TaMoCN (#186), P3m1-ordered, unlike-pair fraction 25%; RPA@r2SCAN (remark: doubtful: a label or description may not fit the structure that was computed); energy relative to the P3m1 ordering with 12% unlike pairs 23.22 meV/atom